Calculated properties

Mg3Hg4Se7 [R3m]; PET-MAD-S 1.6 (machine-learned potential); unit-cell volume (hexagonal axes): 1189 Å³; number of atoms in the cell: 42
ZrRhPdAg [Pmmm]; r²SCAN; cell volume V: 65.04 Å³; number of formula units Z: 1
RbAuTe [Pmma]; r2SCAN+rVV10; unit cell volume: 212.5 Å³; number of formula units Z: 2
scheelite-type YVO4; HSE; conventional cell volume (24 atoms): 282.1 Å³
Rb2PmDySe4 [P2/m]; r2SCAN+rVV10; cell volume (Z = 1): 246.9 Å³
LiIrBiAsO6 [R3]; r2SCAN+rVV10; unit cell volume (hexagonal axes): 360.6 Å³; number of atoms in the cell: 30
CoPd [Pmmn]; PET-OMat-S (machine-learned potential); unit cell volume (4 atoms): 53.35 Å³; volume per atom: 13.34 Å³
In5GaAs5Sb [P3m1]; GGA-PBE; unit-cell volume: 360.4 Å³; number of formula units Z: 1
BaSnO3 [R-3]; AM05; unit cell volume (hexagonal axes, 30 atoms): 494.3 Å³
Y3LiCu2 [P4/mmm]; r2SCAN+D3(BJ)+SOC; volume of the unit cell: 131.2 Å³; number of atoms in the cell: 6; volume per atom: 21.87 Å³
WMoReB6 [P3m1]; r²SCAN; volume of the unit cell: 82.17 Å³; number of formula units Z: 1
2H-LiNbSe2 [P6_3/mmc]; vdW-DF-cx; conventional cell volume: 142.9 Å³; number of formula units Z: 2
α-WCl6; r2SCAN+D3(BJ); unit-cell volume (hexagonal axes): 537.8 Å³; number of atoms in the cell: 21
InAlPAs [P3m1]; PET-MAD-S 1.6 (machine-learned potential); cell volume V: 97.16 Å³; number of formula units Z: 1
A15 Mo3Ge [Pm-3n]; GGA-PBEsol; unit-cell volume (8 atoms): 119.3 Å³
BaHgO2 [R-3m]; r²SCAN; volume of the unit cell (hexagonal axes): 286.0 Å³; number of formula units Z: 3
TiN; GGA-PBE; cell volume V: 76.56 Å³; number of atoms in the cell: 8
AuCl [P4_2/ncm]; PET-MAD-S 1.6+D3(BJ) (machine-learned potential); cell volume (Z = 4): 198.0 Å³
Pb2CoZnO4 [P4/mmm]; rVV10; unit cell volume (8 atoms): 126.3 Å³
4H-ZnSe; GGA-PBEsol; unit cell volume (8 atoms): 179.3 Å³
Ti2V4W3 [P-3m1]; GGA-PBEsol; cell volume V: 130.1 Å³; number of atoms in the cell: 9
Hf [Pm-3n]; r²SCAN; volume of the unit cell: 178.6 Å³; number of atoms in the cell: 8; volume per atom: 22.32 Å³
Hf2RuRh [P4/mmm]; vdW-DF3-opt2; cell volume (4 atoms): 67.24 Å³
CaGaH5 [P2_1]; r²SCAN; cell volume V (Z = 2): 148.0 Å³
TiZrGe2Si2 [F222]; PET-OMAD-S (machine-learned potential); conventional cell volume: 380.7 Å³; number of atoms in the cell: 24
Hg5SSeTe3 [R3m]; Stillinger-Weber (force field); unit cell volume (hexagonal axes): 919.3 Å³; number of formula units Z: 3
RaZn2P2 [Pnma]; r²SCAN; cell volume V: 440.4 Å³; number of formula units Z: 4; volume per atom: 22.02 Å³
Pt2ZnAg [P4/mmm]; MACE-MPA-0 (machine-learned potential); volume of the unit cell (4 atoms): 62.63 Å³
K16PdTi15S40 [P1]; r2SCANh; unit cell volume (Z = 1): 1782 Å³
TaWN2 [Pmm2]; PET-OMat-S (machine-learned potential); unit cell volume (Z = 1): 42.73 Å³
DyI2Cl [C2/m]; r2SCAN+rVV10; cell volume V (Z = 4): 635.0 Å³
CdHgS2 [Pmc21]; r2SCAN+rVV10; unit-cell volume: 202.6 Å³; number of atoms in the cell: 8